Within r²SCAN, CaScGa in P63/mmc is found to have a conventional cell volume (Z = 2) of 141.7 Å³ and a volume per atom of 23.62 Å³.

Within DFT-LDA, PdSn in P6/mmm is found to have a conventional cell volume (Z = 3) of 119.3 Å³.

Within MACE-MPA-0 (machine-learned potential), Co2RuSi6 in P-3m1 is found to have a conventional cell volume of 123.2 Å³ and a number of formula units Z of 1.

Within PET-MAD-S 1.6 (machine-learned potential), Hf2Si in I4/mcm is found to have a conventional cell volume of 223.1 Å³ and a number of formula units Z of 4.